h-ScN in P63/mmc | PET-MAD-S 1.6 (machine-learned potential) | volume of the conventional unit cell (Z = 2) 53.27 Å³ | volume per atom 13.32 Å³
La6NiZnSn in Immm | r2SCAN | volume of the conventional unit cell 1106 Å³ | number of atoms in the cell 36